First-principles data

Formula; Space group; Case; Method; Remark; Result; experimental value
orthorhombic RbBaPO4; Pnma, orthorhombic; -; hybrid DFT (HSE06); -; calculated band gap Eg 7.0 eV; -
UWO4F4; -; 2D sheet; DFT (r2SCAN); -; highest Gamma-point phonon wavenumber of the calculated cell 1056 cm^-1; -
trigonal Pb2Cd3SnS6; P3m1, trigonal; lattice parameters set to Pb2Cd3SnSe6 values; DFT (r2SCAN); doubtful: a control may not isolate what it is meant to, or may not be quite as described; "strong optical absorption onset E_onset at 10 μm⁻¹ 1.906 eV; reflectance (589 nm) 36.46 %; RI at 589 nm 3.883; imaginary refractive index (589 nm) 0.774; RI at 193 nm 1.322; imaginary refractive index (193 nm) 1.619"; -
monoclinic NaV3O8; P21/m, monoclinic; -; hybrid DFT (HSE06); -; "calculated direct gap Eg^dir 3.44 eV; crystal density 3.33 g/cm^3; E_hull (compound itself excluded from the hull) 2 meV per atom"; -
Ag3VSe3S; R3m; F on Se's site; r2SCAN+rVV10 with HSE06 band edges; -; "number of singly occupied orbitals in the +1 charge state 0.00; number of singly occupied orbitals in the 0 charge state 1"; -
monoclinic HgCd(CO3)2; C2/c, monoclinic; -; DFT (r2SCAN); -; "electron effective mass along an axis tilted 6 degrees from [101] 0.42 m_0; electron effective mass along the b axis 0.50 m_0; electron effective mass along an axis tilted 21 degrees from [10−1] 1.1 m_0"; -
hexagonal Ta4AlC3; P63/mmc, hexagonal; dilute V impurity; DFT (r2SCAN); it replaces Ta; "heat of solution ΔH_sol at the solubility limit -0.02 eV; volume change ΔV -3.5 Å³ per solute atom; magnetic moment m of the solute 0.7 Bohr magnetons"; -
MnCoGa; I4mm; -; DFT (r2SCAN); -; "highest magnetic moment on any atom 3.54 Bohr magnetons; magnetic polarization J 1.517 T; unsigned degree of spin polarisation at EF 100 %; energy gain of the FM state over the most stable alternative spin configuration 53 meV per magnetic atom"; -
tetragonal Mg15ZnO16; P4/mmm, tetragonal; -; DFT (r2SCAN); -; ωLO,max 711 cm^-1; -
monoclinic CuCoS2; P21/m, monoclinic; -; hybrid DFT (HSE06); doubtful; calculated band gap Eg 1.3 eV; -
tetragonal Rb2UO4; I4/mmm, tetragonal; absolute temperature 600 K; DFT (r2SCAN); -; "50% thermal conductivity accumulation frequency 61 cm^-1; 90% thermal conductivity accumulation frequency 514 cm^-1"; -
hexagonal Y3O; P6322, hexagonal; neutral carbon at an interstitial site, simulation box of 24 atoms; DFT (r2SCAN); -; maximum host-atom displacement Δr_max 0.107 Å; -
rhombohedral AgSbS3; R-3, rhombohedral; -; r2SCAN+rVV10; -; normalized first moment of the occupied S 3p projected density of states about the VBM -2.52 eV; -
orthorhombic Sr2Ir2O7; Imma, orthorhombic; -; DFT (r2SCAN); -; calculated band gap Eg 0.0 eV; -
tetragonal Li2SnF6(001) slab; P42/mnm, tetragonal; top layer LiF2, then SnF2, from the bulk band edges; hybrid DFT (HSE06); -; valence band maximum below the vacuum level 10.3 eV; -
rhombohedral NiO; R-3m, rhombohedral; -0.75% axial strain in the [1-100] direction; PBEsol+SOC; -; "largest atomic spin magnetic moment 1.259 Bohr magnetons; largest orbital moment magnitude on any atom 0.121 Bohr magnetons"; unstrained NiO (rhombohedral, R-3m): ordered moment 2 μB (for Ni, neutron diffraction)
tetragonal CoPtNi2(100) slab; I-4m2, tetragonal; 7.2 Å thick film; DFT (PBEsol); -; electron work function 5.1 eV; -
rhombohedral Ca2RuCuO6; R3, rhombohedral; lattice parameters set to Ca2RuAgO6 values; DFT (r2SCAN); doubtful; largest atomic spin magnetic moment 1.359 Bohr magnetons; -
monoclinic Y3Cu2Sn4; C2/m, monoclinic; -; DFT (r2SCAN); -; "number of 5p electrons per tin atom in filled states 3.0; Sn 5p-band center vs. EF (occupied states) -2.88 eV"; -
cubic Ag (100) grown on cubic RbF (100), coincidence cell 2; -; -; r2SCAN+rVV10; this method failed a lab check: work of separation; W_sep 0.302 J/m²; -
trigonal BaMgAu2Zn2; P-3m1, trigonal; -; MACE-MPA-0 (machine-learned potential); -; min. optical phonon freq. at Γ (imag. as negative) 47.35 cm^-1; -
rhombohedral ScTaV2O6; R3, rhombohedral; -; r2SCAN+U; -; average volume per atom 11 Å³/atom; -
orthorhombic Cu2ZnSiS4 (010) grown on hexagonal ZnS (10-10) [4H polytype]; -; -; r2SCAN+rVV10; -; "W_sep 0.574 J/m²; shortest interatomic distance across the interface 2.29 Å; interfacial dipole shift -0.345 eV"; -
orthorhombic SrCaPtAu; Amm2, orthorhombic; -; DFT (r2SCAN); -; "hyperbolic bandwidth 0.00 eV; mean imaginary dielectric constant ε₂ due to interband transitions at wavelengths of 800 to 2500 nm 9.7"; -